Calculated properties

| formula | symmetry | case | method | remark | result |
|---|---|---|---|---|---|
| Sr₄Ta₂O₉ | P6₃/m | p-type transport | r²SCAN+SOC | The holes are so heavy that they may hop rather than move in bands, which the calculation assumes | Seebeck coefficient S at T = 900 K and doping concentration 1e+18 cm⁻³ 837 uV/K; Seebeck coefficient S at T = 900 K and doping concentration 1e+19 cm⁻³ 639 uV/K; Seebeck coefficient S at T = 900 K and doping concentration 1e+20 cm⁻³ 440 uV/K; Seebeck coefficient S at T = 900 K and doping concentration 1e+21 cm⁻³ 242 uV/K |
| cubic CsSnCl3 | Pm-3m | electrons | r²SCAN+SOC | The undoped crystal's own electrons and holes change the coefficient by 10 μV/K or more up to 10¹⁸ per cm³ at 900 K, and the second set's often at heavier doping and lower temperature too. Those values hang on the gap, and on giving electrons and holes the same relaxation time. r2SCAN usually makes a gap too narrow. HSE06 gives these bands a gap of 0.81 eV | Seebeck coefficient S at T = 900 K and doping concentration 1e+18 cm⁻³ -271 uV/K; Seebeck coefficient S at T = 900 K and doping concentration 1e+19 cm⁻³ -295 uV/K; Seebeck coefficient S at T = 900 K and doping concentration 1e+20 cm⁻³ -160 uV/K |
| BaLaAgO₃ | P2₁/m | conduction electrons | HSE06+SOC | - | Seebeck coefficient S at T = 900 K and doping concentration 1e+18 cm⁻³ -717 uV/K; Seebeck coefficient S at T = 900 K and doping concentration 1e+19 cm⁻³ -519 uV/K; Seebeck coefficient S at T = 900 K and doping concentration 1e+20 cm⁻³ -325 uV/K; Seebeck coefficient S at T = 900 K and doping concentration 1e+21 cm⁻³ -150 uV/K |
| Sr3(BO3)2 | R-3c | holes | r²SCAN+SOC | - | Seebeck coefficient S at T = 900 K and doping concentration 1e+18 cm⁻³ 804 uV/K; Seebeck coefficient S at T = 900 K and doping concentration 1e+19 cm⁻³ 606 uV/K; Seebeck coefficient S at T = 900 K and doping concentration 1e+20 cm⁻³ 408 uV/K; Seebeck coefficient S at T = 900 K and doping concentration 1e+21 cm⁻³ 209 uV/K |
| yttrium nitride | P6₃/mmc | conduction electrons | HSE06+SOC | - | Seebeck coefficient S at T = 900 K and doping concentration 1e+18 cm⁻³ -584 uV/K; Seebeck coefficient S at T = 900 K and doping concentration 1e+19 cm⁻³ -386 uV/K; Seebeck coefficient S at T = 900 K and doping concentration 1e+20 cm⁻³ -198 uV/K; Seebeck coefficient S at T = 900 K and doping concentration 1e+21 cm⁻³ -63 uV/K |
| GaRhS₃ | Pnma | conduction electrons | HSE06+SOC | - | Seebeck coefficient S at T = 900 K and doping concentration 1e+18 cm⁻³ -801 uV/K; Seebeck coefficient S at T = 900 K and doping concentration 1e+19 cm⁻³ -602 uV/K; Seebeck coefficient S at T = 900 K and doping concentration 1e+20 cm⁻³ -405 uV/K; Seebeck coefficient S at T = 900 K and doping concentration 1e+21 cm⁻³ -212 uV/K |
| SrGe₂O₅ | C2/c | p-type transport | HSE06+SOC | - | Seebeck coefficient S at T = 900 K and doping concentration 1e+18 cm⁻³ 809 uV/K; Seebeck coefficient S at T = 900 K and doping concentration 1e+19 cm⁻³ 611 uV/K; Seebeck coefficient S at T = 900 K and doping concentration 1e+20 cm⁻³ 412 uV/K; Seebeck coefficient S at T = 900 K and doping concentration 1e+21 cm⁻³ 213 uV/K |
| Sn2Ta2O7 | Fd-3m | holes | HSE06+SOC | The holes are so heavy that they may hop rather than move in bands, which the calculation assumes | Seebeck coefficient S at T = 900 K and doping concentration 1e+18 cm⁻³ 835 uV/K; Seebeck coefficient S at T = 900 K and doping concentration 1e+19 cm⁻³ 636 uV/K; Seebeck coefficient S at T = 900 K and doping concentration 1e+20 cm⁻³ 438 uV/K; Seebeck coefficient S at T = 900 K and doping concentration 1e+21 cm⁻³ 235 uV/K |
| BaGa₄O₇ | C2/c | p-type transport | HSE06+SOC | - | Seebeck coefficient S at T = 900 K and doping concentration 1e+18 cm⁻³ 732 uV/K; Seebeck coefficient S at T = 900 K and doping concentration 1e+19 cm⁻³ 533 uV/K; Seebeck coefficient S at T = 900 K and doping concentration 1e+20 cm⁻³ 333 uV/K; Seebeck coefficient S at T = 900 K and doping concentration 1e+21 cm⁻³ 122 uV/K |
| BaMgGe | P4/nmm | conduction electrons | r²SCAN+SOC | The undoped crystal's own electrons and holes change the coefficient by 10 μV/K or more up to 10²⁰ per cm³ at 300 K, up to 10²⁰ at 600 K and up to 10²⁰ at 900 K, and the second set's often at heavier doping and lower temperature too. Those values, of which some even have their sign reversed, hang on the overlap, and on giving electrons and holes the same relaxation time. r2SCAN can close a real gap. HSE06 gives these bands no gap | Seebeck coefficient S at T = 900 K and doping concentration 1e+18 cm⁻³ 28 uV/K; Seebeck coefficient S at T = 900 K and doping concentration 1e+19 cm⁻³ 27 uV/K; Seebeck coefficient S at T = 900 K and doping concentration 1e+20 cm⁻³ 17 uV/K; Seebeck coefficient S at T = 900 K and doping concentration 1e+21 cm⁻³ -57 uV/K |
| ordered Ba₀.₅Ca₀.₅CrO₄ | P3̄m1 | conduction electrons | HSE06+SOC | - | Seebeck coefficient S at T = 900 K and doping concentration 1e+18 cm⁻³ -859 uV/K; Seebeck coefficient S at T = 900 K and doping concentration 1e+19 cm⁻³ -661 uV/K; Seebeck coefficient S at T = 900 K and doping concentration 1e+20 cm⁻³ -462 uV/K; Seebeck coefficient S at T = 900 K and doping concentration 1e+21 cm⁻³ -264 uV/K |
| P2S7 | P-1 | holes | r²SCAN+SOC | - | Seebeck coefficient S at T = 900 K and doping concentration 1e+18 cm⁻³ 752 uV/K; Seebeck coefficient S at T = 900 K and doping concentration 1e+19 cm⁻³ 554 uV/K; Seebeck coefficient S at T = 900 K and doping concentration 1e+20 cm⁻³ 356 uV/K; Seebeck coefficient S at T = 900 K and doping concentration 1e+21 cm⁻³ 166 uV/K |
| Cu2MgSiSe4 | I-42m | electrons | r²SCAN+SOC | - | Seebeck coefficient S at T = 900 K and doping concentration 1e+18 cm⁻³ -424 uV/K; Seebeck coefficient S at T = 900 K and doping concentration 1e+19 cm⁻³ -236 uV/K; Seebeck coefficient S at T = 900 K and doping concentration 1e+20 cm⁻³ -114 uV/K |
| SrSeO3 | Pnma | electrons | r²SCAN+SOC | - | Seebeck coefficient S at T = 900 K and doping concentration 1e+18 cm⁻³ -793 uV/K; Seebeck coefficient S at T = 900 K and doping concentration 1e+19 cm⁻³ -595 uV/K; Seebeck coefficient S at T = 900 K and doping concentration 1e+20 cm⁻³ -396 uV/K; Seebeck coefficient S at T = 900 K and doping concentration 1e+21 cm⁻³ -195 uV/K |
| Ag₃TaTe₂Se₂ | Cmm2 | conduction electrons | HSE06+SOC | - | Seebeck coefficient S at T = 900 K and doping concentration 1e+18 cm⁻³ -726 uV/K; Seebeck coefficient S at T = 900 K and doping concentration 1e+19 cm⁻³ -528 uV/K; Seebeck coefficient S at T = 900 K and doping concentration 1e+20 cm⁻³ -331 uV/K; Seebeck coefficient S at T = 900 K and doping concentration 1e+21 cm⁻³ -138 uV/K |
| tantalum diarsenide | C2/m | conduction electrons | r²SCAN+SOC | The undoped crystal's own electrons and holes change the coefficient by 10 μV/K or more up to 10²⁰ per cm³ at 300 K, up to 10²⁰ at 600 K and up to 10²⁰ at 900 K, and the second set's often at heavier doping and lower temperature too. Those values, of which some even have their sign reversed, hang on the overlap, and on giving electrons and holes the same relaxation time. r2SCAN can close a real gap. HSE06 gives these bands no gap | Seebeck coefficient S at T = 900 K and doping concentration 1e+18 cm⁻³ -25 uV/K; Seebeck coefficient S at T = 900 K and doping concentration 1e+19 cm⁻³ -27 uV/K; Seebeck coefficient S at T = 900 K and doping concentration 1e+20 cm⁻³ -42 uV/K; Seebeck coefficient S at T = 900 K and doping concentration 1e+21 cm⁻³ -68 uV/K |
| Y₃InO₆ | R3̄ | conduction electrons | HSE06+SOC | - | Seebeck coefficient S at T = 900 K and doping concentration 1e+18 cm⁻³ -536 uV/K; Seebeck coefficient S at T = 900 K and doping concentration 1e+19 cm⁻³ -340 uV/K; Seebeck coefficient S at T = 900 K and doping concentration 1e+20 cm⁻³ -158 uV/K |
| NdB3O6 | C2/c | holes | HSE | - | Seebeck coefficient S at T = 900 K and doping concentration 1e+18 cm⁻³ 791 uV/K; Seebeck coefficient S at T = 900 K and doping concentration 1e+19 cm⁻³ 592 uV/K; Seebeck coefficient S at T = 900 K and doping concentration 1e+20 cm⁻³ 394 uV/K; Seebeck coefficient S at T = 900 K and doping concentration 1e+21 cm⁻³ 201 uV/K |
| Ca₂AsI | R3̄m | conduction electrons | r²SCAN+SOC | - | Seebeck coefficient S at T = 900 K and doping concentration 1e+18 cm⁻³ -651 uV/K; Seebeck coefficient S at T = 900 K and doping concentration 1e+19 cm⁻³ -453 uV/K; Seebeck coefficient S at T = 900 K and doping concentration 1e+20 cm⁻³ -260 uV/K; Seebeck coefficient S at T = 900 K and doping concentration 1e+21 cm⁻³ -97 uV/K |
| CuScAs₂O₇ | C2 | conduction electrons | r²SCAN+SOC | The undoped crystal's own electrons and holes change the coefficient by 10 μV/K or more up to 10¹⁸ per cm³ at 600 K and up to 10¹⁹ at 900 K, and the second set's often at heavier doping and lower temperature too. Those values hang on the gap, and on giving electrons and holes the same relaxation time. r2SCAN usually makes a gap too narrow. HSE06 gives these bands a gap of 2.11 eV | Seebeck coefficient S at T = 900 K and doping concentration 1e+18 cm⁻³ -301 uV/K; Seebeck coefficient S at T = 900 K and doping concentration 1e+19 cm⁻³ -287 uV/K; Seebeck coefficient S at T = 900 K and doping concentration 1e+20 cm⁻³ -162 uV/K |
| Ba₃Y₂WO₉ | P3̄m1 | p-type transport | HSE06+SOC | - | Seebeck coefficient S at T = 900 K and doping concentration 1e+18 cm⁻³ 832 uV/K; Seebeck coefficient S at T = 900 K and doping concentration 1e+19 cm⁻³ 633 uV/K; Seebeck coefficient S at T = 900 K and doping concentration 1e+20 cm⁻³ 436 uV/K; Seebeck coefficient S at T = 900 K and doping concentration 1e+21 cm⁻³ 245 uV/K |
| YInTeO₆ | P3̄1c | p-type transport | r²SCAN+SOC | The holes are so heavy that they may hop rather than move in bands, which the calculation assumes | Seebeck coefficient S at T = 900 K and doping concentration 1e+18 cm⁻³ 908 uV/K; Seebeck coefficient S at T = 900 K and doping concentration 1e+19 cm⁻³ 710 uV/K; Seebeck coefficient S at T = 900 K and doping concentration 1e+20 cm⁻³ 511 uV/K; Seebeck coefficient S at T = 900 K and doping concentration 1e+21 cm⁻³ 313 uV/K |
| Ba₃Ta₂O₈ | R3̄m | p-type transport | r²SCAN+SOC | The holes are so heavy that they may hop rather than move in bands, which the calculation assumes | Seebeck coefficient S at T = 900 K and doping concentration 1e+18 cm⁻³ 869 uV/K; Seebeck coefficient S at T = 900 K and doping concentration 1e+19 cm⁻³ 671 uV/K; Seebeck coefficient S at T = 900 K and doping concentration 1e+20 cm⁻³ 473 uV/K; Seebeck coefficient S at T = 900 K and doping concentration 1e+21 cm⁻³ 274 uV/K |
| bismuth tungstate | Aea2 | p-type transport | HSE06+SOC | - | Seebeck coefficient S at T = 900 K and doping concentration 1e+18 cm⁻³ 833 uV/K; Seebeck coefficient S at T = 900 K and doping concentration 1e+19 cm⁻³ 635 uV/K; Seebeck coefficient S at T = 900 K and doping concentration 1e+20 cm⁻³ 437 uV/K; Seebeck coefficient S at T = 900 K and doping concentration 1e+21 cm⁻³ 239 uV/K |